When double perovskite La2FeCrO6 (P2_1/c, No. 14) is calculated with r²SCAN+U, the volume of the unit cell is 240.4 Å³ and the number of atoms in the cell is 20.
We ran r²SCAN on Ti2PtAuIn2 intermetallic (P-6m2, No. 187) and found that its unit cell volume (Z = 1) is 107.2 Å³.
When PtCu4Ag intermetallic (C2/m, No. 12) is calculated with PBEsol, the conventional cell volume is 154.9 Å³ and the number of formula units Z is 2.
When Sc2RuFe intermetallic (P4/mmm, No. 123) is calculated with PET-OMat-S (machine-learned potential), the unit-cell volume (4 atoms) is 64.78 Å³.